{"formula": "BaAuSi", "sg": "P2₁3", "xc": "r²SCAN", "minimum gold–silicon bond distance d_min [Å]": 2.47, "minimum barium–silicon bond distance d_min [Å]": 3.33}
{"formula": "La₆CO₂N₂", "sg": "C2/m", "xc": "r²SCAN", "minimum lanthanum–nitrogen bond distance d_min [Å]": 2.49, "minimum lanthanum–carbon bond distance d_min [Å]": 2.53, "minimum lanthanum–oxygen bond distance d_min [Å]": 2.63}
{"formula": "Li₂Mn₃PuS₆", "sg": "C2/m", "xc": "r²SCAN", "minimum manganese–sulfur bond distance d_min [Å]": 2.57, "minimum lithium–sulfur bond distance d_min [Å]": 2.67, "minimum plutonium–sulfur bond distance d_min [Å]": 2.69}
{"formula": "MgZnSe₂", "sg": "Pnma", "xc": "r2SCAN+rVV10", "minimum zinc–selenium bond distance d_min [Å]": 2.40, "minimum magnesium–selenium bond distance d_min [Å]": 2.53}
{"formula": "Rb₅PuO₄", "sg": "P1̄", "xc": "r2SCAN+rVV10", "minimum plutonium–oxygen bond distance d_min [Å]": 2.12, "minimum rubidium–oxygen bond distance d_min [Å]": 2.64}
{"formula": "V-phase Ti₄Ni₄Si₇", "xc": "r²SCAN", "minimum nickel–silicon bond distance d_min [Å]": 2.31, "NN Si–Si separation [Å]": 2.34, "minimum titanium–silicon bond distance d_min [Å]": 2.57}
{"formula": "KSrPmCl₆", "sg": "P3̄1c", "xc": "r2SCAN+rVV10", "minimum promethium–chlorine bond distance d_min [Å]": 2.72, "minimum strontium–chlorine bond distance d_min [Å]": 2.88, "minimum potassium–chlorine bond distance d_min [Å]": 3.11}
{"formula": "K₂SrMgBr₆", "sg": "P2₁/c", "xc": "r2SCAN+rVV10", "minimum magnesium–bromine bond distance d_min [Å]": 2.67, "minimum strontium–bromine bond distance d_min [Å]": 3.00, "minimum potassium–bromine bond distance d_min [Å]": 3.25}
{"formula": "RuRhPt4", "sg": "P4/mmm", "xc": "r²SCAN", "minimum ruthenium–platinum bond distance d_min [Å]": 2.70, "NN Pt–Pt separation [Å]": 2.74, "NN Rh–Rh separation [Å]": 2.74}
{"formula": "Mg₂CoN₂", "sg": "C2/m", "xc": "r²SCAN", "minimum cobalt–nitrogen bond distance d_min [Å]": 1.80, "minimum magnesium–nitrogen bond distance d_min [Å]": 2.10}
{"formula": "BiAsN", "sg": "C2/m", "xc": "r2SCAN+rVV10", "NN N–N separation [Å]": 1.10, "minimum bismuth–arsenic bond distance d_min [Å]": 2.73}
{"formula": "HfTiO₄", "sg": "P1̄", "xc": "r²SCAN", "minimum titanium–oxygen bond distance d_min [Å]": 1.82, "minimum hafnium–oxygen bond distance d_min [Å]": 2.05}
{"formula": "Sr₃Mn₂PuO₉", "sg": "C2/m", "xc": "r2SCAN+U", "minimum manganese–oxygen bond distance d_min [Å]": 1.89, "minimum plutonium–oxygen bond distance d_min [Å]": 2.04, "minimum strontium–oxygen bond distance d_min [Å]": 2.64}
{"formula": "Sr₂Co₂O₅", "sg": "Pm", "xc": "r2SCAN+U", "minimum cobalt–oxygen bond distance d_min [Å]": 1.78, "minimum strontium–oxygen bond distance d_min [Å]": 2.41}
{"formula": "Ca2PdCuAl4", "sg": "Amm2", "xc": "r²SCAN", "minimum copper–aluminum bond distance d_min [Å]": 2.49, "minimum palladium–aluminum bond distance d_min [Å]": 2.55, "minimum calcium–palladium bond distance d_min [Å]": 2.89, "minimum calcium–copper bond distance d_min [Å]": 2.90}
{"formula": "Li4PdSbO6", "sg": "C2", "xc": "r²SCAN", "minimum antimony–oxygen bond distance d_min [Å]": 1.97, "minimum palladium–oxygen bond distance d_min [Å]": 2.01, "minimum lithium–oxygen bond distance d_min [Å]": 2.07}